orthorhombic CuS2Y (Pnma) was studied in GW (G0W0@r2SCAN), where its Z_VBM equals 0.72 and its quasiparticle weight at the conduction band minimum equals 0.78.
Within HSE06, monoclinic Ga2NiO6Te (C2/c) is found to have a computed bandgap of 3.9 eV.